Computed values

| Formula | Symmetry | Theory | Result |
|---|---|---|---|
| Sr2CdPbTe4 | P2/m | r²SCAN | unit cell volume (8 atoms) 278.1 Å³ |
| CdHgSeTe | R3m | Stillinger-Weber (force field) | unit cell volume (hexagonal axes, 12 atoms) 368.0 Å³ |
| CoPd2Ni | Pmmm | PBEsol | unit cell volume 50.68 Å³; number of formula units Z 1 |
| La3Hf2N5 | I4/mmm | r²SCAN | unit cell volume 337.8 Å³; number of formula units Z 2 |
| Nb3CP | Cmcm | r²SCAN | unit cell volume (Z = 4) 282.0 Å³ |
| NiCoAl5 | P4/mmm | PBEsol | unit cell volume (Z = 1) 98.50 Å³; volume per atom 14.07 Å³ |
| CeZrSb | I4/mmm | r2SCAN+rVV10 | unit cell volume (12 atoms) 326.3 Å³ |
| Mo2Ni4Al3Ga3 | I4/mmm | r2SCAN+rVV10 | unit cell volume (24 atoms) 306.8 Å³ |
| Ba2GdMoO6 | C2/m | r2SCAN+U | unit cell volume (Z = 2) 303.2 Å³; volume per atom 15.16 Å³ |
| Sr3CoRuO6 | C2/c | r2SCAN+U | unit cell volume (44 atoms) 596.2 Å³ |
| Ge2Cd2SeTe3 | P3m1 | rev-vdW-DF2 | unit cell volume 261.8 Å³; number of formula units Z 1; volume per atom 32.73 Å³ |
| Ga3InN4 | Pmc21 | PBE | unit cell volume 203.9 Å³; number of atoms in the cell 16 |
| Ag2AlBSe4 | I-4 | r²SCAN | unit cell volume (Z = 2) 349.6 Å³ |
| Ge2SSe | R-3m | PET-OMat-S (machine-learned potential) | unit cell volume (hexagonal axes, 12 atoms) 257.2 Å³ |
| barium metavanadate (BaV2O6) | C2/m | r²SCAN | unit cell volume 246.8 Å³; number of atoms in the cell 18 |
| Ru4CSi3 | R3 | PET-OMAD-S (machine-learned potential) | unit cell volume (hexagonal axes, 24 atoms) 296.0 Å³ |